Crystal; Space group; Theory; Remark; Result
anticotunnite magnesium silicide; -; r2SCAN; -; "real permittivity ε′ at 633 nm 23; imaginary relative permittivity (2nk) at 633 nm 28"
MnPdO4; P2_12_12; r²SCAN+U; -; bulk modulus K 220 GPa
monetite (dicalcium phosphate); P1; r2SCAN; signs depend on the cell's orientation; "piezoelectric charge constant (d21) 0.1 pC/N; piezoelectric charge constant (d22) 0.4 pC/N; piezoelectric charge constant (d23) -0.5 pC/N; piezoelectric charge constant (d24) 4.5 pC/N; piezoelectric charge constant (d25) 0.3 pC/N; piezoelectric charge constant (d26) -1.0 pC/N"
CoBO3; R-3c; r²SCAN+U; -; "electron–LO-phonon coupling constant αe 0.830; electron polaron binding energy 85 meV; αh 0.791; Eb (hole polaron) 83 meV; mean polar LO phonon energy 102 meV"